Simulation summary

1. Cr₂Mn₃Ge₃O₁₂ garnet: r²SCAN+U volume of the conventional unit cell (160 atoms) 1749 Å³
2. Ta3Cu2 [I4/mmm]: optB86b-vdW conventional cell volume 156.2 Å³, number of atoms in the cell 10
3. SnCa₂ [P6₃/mmc]: MACE-MPA-0 (machine-learned potential) cell volume V (Z = 2) 181.2 Å³, volume per atom 30.20 Å³
4. fergusonite NbLaO₄ [C2/c]: HISS unit cell volume (24 atoms) 328.5 Å³
5. Pt₃Se₄ [R-3m]: vdW-DF-cx unit cell volume (hexagonal axes, 21 atoms) 412.0 Å³
6. TiNaKRbOF₅ [Imm2]: PBEsol conventional cell volume (20 atoms) 296.4 Å³, volume per atom 14.82 Å³
7. GaPtTiLi [F-43m]: PBEsol unit-cell volume (16 atoms) 223.0 Å³, volume per atom 13.93 Å³
8. cubic double perovskite TaBiBa₂O₆: r²SCAN+rVV10 cell volume V (Z = 4) 631.2 Å³